Simulation summary

We ran DFT-PBEsol on Hf2GaC (space group P63/mmc) and found that its net moment per formula unit is 0.00 μB.
We ran r²SCAN+rVV10 on PaO2(OH)·3H2O (space group P-1) and found that its net moment per formula unit is 0.00 μB.